First-principles data

HSE06 hybrid DFT run on Sr3La2O6 (C2/m) finished: magnetic moment = 0.00 μB per atom
r2SCANh run on Pb5Zr2Ti3O15 (Pmm2) finished: magnetic moment = 0.00 μB per atom
r2SCAN meta-GGA run on cubic Ta3Cr3N (Fd-3m, #227) finished: magnetic moment = 0.11 μB per atom
DFT (PBEsol) run on (11-20)-oriented rhombohedral FeCo3Ni3 surface (R3m, #160), 4.9 Å slab finished: magnetic moment = 1.45 μB per atom
r2SCAN+U run on monoclinic Na2CuPt2O6 (C2/m, #12) finished: magnetic moment = 0.00 μB per atom
r2SCAN meta-GGA run on tetragonal Cs2AgCaF6 (P4/mmm, #123) finished: magnetic moment = 0.00 μB per atom
r2SCAN+rVV10 run on hexagonal scandium monosulfide (P63/mmc, #194) finished: magnetic moment = 0.00 μB per atom
r2SCAN+rVV10 run on orthorhombic HgGeS (Pmmn, #59) finished: magnetic moment = 0.00 μB per atom